DFT results

| crystal | space group | case | method | remark | result |
|---|---|---|---|---|---|
| Bi2 O6 S1 | C2/c | nickel on the bismuth site, Δμ at the growth limit of lowest defect ΔH_f | r2SCAN with HSE06 band edges | further charges may be stable | formation energy E_f of the defect with charge 0 for a Fermi level at the top of the valence band 1.97 eV; formation energy E_f of the defect with charge -1 for a Fermi level at the top of the valence band 3.18 eV; formation energy E_f of the defect with charge -2 for a Fermi level at the top of the valence band 6.50 eV |
| Ag2MgSnS4 | P-42m | Sr on Ag's site, in the growth that favours it most | r2SCAN with HSE06 band edges | further charges may be stable | midgap formation energy 1.04 eV |
| In5 Mg2 Zr1 | C222 | - | vdW-DF2 | - | D(E) averaged from about 0.4 eV below to about 0.4 eV above E_F 0.579 states/eV per atom |
| Mg2 Ru1 Sn1 | P63/mmc | - | r2SCAN meta-GGA | - | distance between the nearest ruthenium and tin atoms 2.62 angstrom; distance between the nearest magnesium and ruthenium atoms 2.82 angstrom |
| La2 Mg1 Mn1 O8 Sr2 | P4/mmm | - | r2SCAN+U | - | principal EFG component V_zz at the Mn site -3.16 ×10²¹ V/m²; Mn quadrupolar asymmetry parameter η_Q 0.00; absolute value of eQV_zz/h at the manganese nucleus 25.2 MHz; highest zero-field quadrupole resonance frequency of the Mn nuclei 7.56 MHz |
| Ag2 Ca1 S2 | P-3m1 | - | r2SCAN meta-GGA | - | electron effective mass m* 0.22 m₀ |
| PtSn3Se4S4 | P-3m1 | (01-14) surface | r2SCAN+rVV10 | - | surface energy σ 0.58 J/m^2 |
| neon | Fm-3m | - | r2SCAN+rVV10 | - | average QTAIM charge of Ne 0.00 e |
| Ge1 P4 Si1 Zn2 | I-4 | - | r2SCAN meta-GGA | - | conduction-band Fröhlich electron–phonon coupling constant 0.186; e⁻ polaron binding energy 8.9 meV; polaron mass for electrons 0.55 m₀; hole polaron coupling constant (Froehlich alpha) 0.166; hole-polaron binding energy E_b 8.0 meV; effective longitudinal optical phonon frequency 48 meV |
| NiPt2Sn4 | R-3m | - | r2SCAN meta-GGA | - | wavelength of the dip in R(λ) 570 nm; reflectance at the dip 55 % |
| Ca1 Cu4 P2 | P42/mnm | - | r2SCAN meta-GGA | - | volumetric mass density 5.96 g/cm^3; energy above the convex hull of competing phases -24 meV/atom; cohesive energy of the solid 4.00 eV atom⁻¹; density of states at the Fermi level 0.17 per eV per atom |
| Ce1 O4 Sn1 | P4/mmm | superlattice period 1 + 1 | mTASK | doubtful | m_h* (harmonic average over directions) 1.325 m₀ |
| monolayer SnS2 on Ag(110) | - | - | r2SCAN+rVV10 with HSE06 band edges | this method failed a lab check: a barrier's change between two contacts, against spectra | electron injection barrier 0.131 eV; hole injection barrier 2.333 eV |
| As1 Gd1 O1 Zn1 | P4/nmm | - | r2SCAN meta-GGA | - | maximum sphere-projected spin moment 6.85 μB |
| Cmcm Hf3AlN(010) on Fm-3m RbBr(100) | - | - | r2SCAN+rVV10 | - | smallest cross-interface atomic separation 2.94 angstrom; dipole potential step across the interface 2.46 eV |
| wurtzite AlN | P63mc | Hf on Al's site next to Si on Al's site | HSE06 hybrid DFT | the host may rearrange around Hf_Al–Si_Al(-2) | trap level E_t − E_v (2-/-) 5.41 eV; trap depth E_c − E_t (2-/-) 0.19 eV |
| As1 Pd1 Sr1 | P63/mmc | (10-10) face, terminated by As (out of PdAs), with Pd (out of PdAs) and 2 Sr beneath | r2SCAN meta-GGA | - | work function Φ 4.74 eV |
| Ge5 S2 Se3 | R-3m | - | HSE06 hybrid DFT | - | volume per atom 21.1 Å^3/atom |
| Al7 Au1 | Fm-3m | - | r2SCAN meta-GGA | - | elastic shear modulus 52.7 GPa; modulus of elasticity 135 GPa; Poisson ratio 0.28; volumetric mass density 5.04 g/cm^3; inverse volume compressibility 104 GPa; universal anisotropy index A^U 0.01 |
| Si0.125Ge0.875/Si0.53125Ge0.46875 on Si0.25Ge0.75(110) | - | - | HSE06 + spin-orbit coupling | - | conduction band discontinuity ΔE_c (positive if higher in Si0.53125Ge0.46875) -0.189 eV; valence band discontinuity ΔE_v (positive if higher in Si0.125Ge0.875) 0.318 eV; calculated bandgap of Si0.125Ge0.875 0.826 eV; calculated bandgap of Si0.53125Ge0.46875 0.955 eV |
| cubic strontium tin oxide | - | (111) in-plane biaxial strain of -1.5% | LDA (VWN) | - | electron effective mass m* 0.21 m₀ |
| As1 B4 P2 Sb1 | Amm2 | under 2.5 GPa | HSE06 hybrid DFT | - | calculated min. direct gap 1.401 eV |
| Al2 Se1 Te1 | R3m | gap: G0W0, wavelength: 589, thickness: 500 | r2SCAN with spin-orbit coupling, by independent particles and with the shift to G0W0's gap, at long wavelengths | - | static refractive index (independent-particle approximation with spin-orbit coupling) 2.54; static-limit birefringence Δn(0) at the independent-particle level (SOC included) 0.136 |
| O9 Sr1 V4 | P4/n | - | HSE06 hybrid DFT | - | max. atomic moment 0.68 μB; saturation magnetization 0.00 T; FM stabilisation energy against the most favourable competing order -7 meV per magnetic atom |
| Sn5S4Te | R-3m | - | r2SCAN+rVV10 | - | E_f -0.43 eV atom⁻¹ |
| K4 O25 W6 Zn5 | R3 | - | r2SCAN meta-GGA | - | volumetric mass density 3.96 g/cm^3; cohesive energy of the solid 5.35 eV atom⁻¹ |
| Ga5 Mg3 | Cmcm | - | r2SCAN meta-GGA | - | elastic tensor component C11 83.5 GPa; elastic tensor component C12 44.6 GPa; elastic tensor component C13 27.6 GPa; elastic tensor component C22 116 GPa; elastic tensor component C23 46.6 GPa; elastic tensor component C33 82.9 GPa |
| Ag2 Ge1 Ni1 S4 | I-4 | - | HSE06 hybrid DFT | doubtful: the run may have ended in a false, metastable or unconverged electronic or spin state | calculated energy gap 0.00 eV |
| Ca3PdAu8 | R3m | - | r2SCAN meta-GGA | - | volume per atom 20.3 Å^3/atom |
| Cu2Zn0.5Mn0.5SiS4 | Pmn21 | random alloy | r2SCAN meta-GGA | - | mixing enthalpy 0.6 meV/atom; interaction parameter of mixing Ω_mix 0.018 eV per shared site; net spin magnetic moment per atom 0.00 μB per atom; volumetric mass density 3.93 g/cm^3; (V − V_Vegard)/V_Vegard 0.0 % |
| Fe1 Ge2 Sc2 | Pbam | - | r2SCAN meta-GGA | - | d(log moment)/d(log volume) 1.23; inverse volume compressibility 98.2 GPa |
| Al1 H2 Na3 O9 P2 | C2/m | - | r2SCAN meta-GGA | - | volume per atom 11.0 Å^3/atom |